Computed values

SrZr(BO3)2 [No. 148]
functional: HSE06
theoretical energy gap: 6.49 eV

BaCa2Y [P4/mmm]
functional: r2SCAN
logarithmic derivative of the magnetic moment with respect to volume: 1.29
hydrostatic bulk modulus: 16.5 GPa

SnTaSbO6 [No. 5]
functional: r2SCAN
εs: 22.5

Ni10Ge2SbO16 [R-3m], double counting: following, bands: r2scan, kelvin: 600, wavelength: 5000
functional: r2SCAN+DMFT at 600 K with no U on the anions, paramagnetic
lowest DMFT plasmon energy Ep (most conductive polarization or polarization average): 1.01 eV

Sc-Mo compound ScMo5 [No. 12], at 12 GPa
functional: r2SCAN+D3(BJ)
D(E) averaged from about 0.2 eV below to about 0.2 eV above EF: 0.608 states/eV per atom

Pb2(SeO4)F2 [No. 15], holes in the valence band
functional: r2SCAN+SOC
peak relaxation-time-normalized power factor at 300 K: 8.9 ×10¹⁰ W/(m K² s)
peak relaxation-time-normalized power factor at 600 K: 17 ×10¹⁰ W/(m K² s)
peak relaxation-time-normalized power factor at 900 K: 23 ×10¹⁰ W/(m K² s)

Zr0.38Ta0.22Hf0.2Ti0.2O2.11 glass
functional: r2SCAN+rVV10
remark: a learned potential made the glass
density: 6.473 g/cm³
modulus of elasticity: 117.345 GPa
average cation coordination number: 6.073
bond length averaged over all bonds: 2.058 angstrom
formation energy: -3.446 eV atom⁻¹

Nb-Ru compound Nb2Ru [No. 164], (10-10)-oriented surface, 7.8 Å film
functional: HSE06
D(E) averaged from about 0.2 eV below to about 0.2 eV above EF: 0.729 states/eV per atom

Sc-Co compound Sc3Co [No. 19]
functional: r2SCAN
plasma frequency ωp: 1.04 eV
√⟨v_F²⟩: 0.96 ×10⁵ m/s
resistivity–mean free path product (ρλ): 49.0 ×10⁻¹⁶ Ω m²
smallest principal plasma frequency: 1.00 eV
highest plasma frequency ωp in any direction: 1.06 eV
resistivity × MFP along the best axis: 43.2 ×10⁻¹⁶ Ω m²

TiTaVO6 (titanium tantalum vanadium oxide) [No. 102]
functional: r2SCAN+U
largest local spin moment inside an integration sphere: 1.52 μB
stabilization energy of the best altermagnetic state over the best competing magnetic state: -2.9 meV per magnetic atom

Mg2ZnIn8 [P4/mmm]
functional: r2SCAN
bare Drude plasma energy: 7.63 eV
minimum unscreened plasma energy over polarizations: 7.30 eV
lowest-energy plasmon: 11.26 eV
Q_LSP (−ε′/ε″) at 633 nm: 2.2
absorptance averaged over the solar spectrum in the opaque limit: 12 %
visible light transmittance of a 10 nm film: 14 %

Ag2ZnBr2Cl2 (010) surface [No. 5]
functional: r2SCAN+rVV10
specific surface energy: 0.23 J/m2

alpha-quartz silica, defect pair of N at the O position and Hf at the Si position
functional: r2SCAN
(+/2+) CTL above the VBM: 0.42 eV
(0/+) CTL above the VBM: 0.87 eV
(−/0) CTL above the VBM: 2.85 eV

Zn3ZrTi2N6 (zinc zirconium titanium nitride) [No. 36]
functional: r2SCANh
V/N: 11.2 Å³ per atom

rock-salt cesium fluoride [No. 225]
functional: r2SCAN
mass-specific isochoric heat capacity at 298 K: 0.320 kJ/(kg K)

AgSbO3 (silver antimonate) [No. 167], (10-11)-oriented surface, slab: large
functional: the study of adsorption in HSE06 (starting from r2SCAN's structures)
adsorption energy E_ads of OH calculated with the HSE06 hybrid functional: 0.71 eV